Calculated properties

Compound; Space group; Functional; Incompressibility [GPa]
ScHf3S6; C2/m; r²SCAN; 84
Mg₃In₂; #166; r²SCAN; 45
Ca₃Ga₁₁; #71; r²SCAN; 57
garnet-type Mn₃Fe₂Ge₃O₁₂; -; r2SCAN+U; 145
Ta3V8Mo; P3m1; r²SCAN; 215
Ca₂Ni₇P₄; #31; r²SCAN; 140
Fe₃Cr₂Sb(PO₄)₆; #1; r2SCAN+U; 135
Ca₃Fe₂Si₄O₁₄; #15; r2SCAN+U; 103
Li2Cd3GeTe3Se3; P1; r²SCAN; 31
Ba4BiS2; Cmcm; r2SCAN+rVV10; 33
K₃InCl₆; #148; BLYP; 13
CaLaAgFeO₆; #1; r2SCAN+U; 124
BeZnGe₂As₄; #121; r2SCAN+rVV10; 76
MnMoAl; #129; GGA-PBEsol; 200
YHfRuIr; #139; HSE; 170
KDySe₂; #166; r2SCAN+rVV10; 43